Cl2 Dy1 Ge1 Ho1 [P3m1, No. 156] | r2SCAN+rVV10 | m*_DOS (electrons) 0.98 m0 | N_c at 300 K 2.4e+19 cm^-3 | E_CB2 − E_CB1 2.45 eV | hole effective mass 0.96 m0 | density of states effective mass of holes 2.3 m0 | effective density of states in the valence band at 300 K 8.7e+19 cm^-3